Simulation summary

Crystal & Symmetry & Theory & Result \\
\hline
RhSbAs & P2$_{1}$/c, monoclinic & r2SCAN & unit-cell volume 237.5 Å³; number of formula units Z 4; volume per atom 19.79 Å³ \\
TaLiO$_{3}$ & Pnma, orthorhombic & r2SCANh & unit-cell volume 201.2 Å³; number of atoms in the cell 20 \\
ReSeO$_{6}$ & P6/mmm, hexagonal & LDA & unit-cell volume 335.3 Å³; number of formula units Z 3; volume per atom 13.97 Å³ \\
BiSc$_{4}$SbS$_{2}$ & C2/c, monoclinic & HSE06 & unit-cell volume (32 atoms) 705.8 Å³ \\
PbCl$_{2}$ & P6$_{3}$mc, hexagonal & LDA & unit-cell volume 157.9 Å³; number of formula units Z 2 \\
CaLa3Mg5 & Immm & r2SCAN & unit-cell volume (72 atoms) 2200 Å³ \\
vacancy-ordered double perovskite Cs$_{2}$TeBr$_{6}$ & - & r2SCAN-L & unit-cell volume 1336 Å³; number of formula units Z 4 \\
wurtzite InN & - & r2SCAN & unit-cell volume (4 atoms) 62.55 Å³ \\
Pd$_{2}$Co$_{5}$Mn$_{3}$ & P3m1, trigonal & PBEsol & unit-cell volume 111.9 Å³; number of atoms in the cell 10 \\
Ni$_{6}$La$_{2}$Ca & P-3m1, trigonal & r2SCAN & unit-cell volume (18 atoms) 284.8 Å³ \\
KCoO2 & I-42d & PBE+U & unit-cell volume (Z = 4) 259.8 Å³; volume per atom 16.24 Å³ \\
Al$_{4}$In$_{4}$PNAs$_{6}$ & I-42m, tetragonal & PET-OMat-S+D3(BJ) (machine-learned potential) & unit-cell volume 747.2 Å³; number of formula units Z 2 \\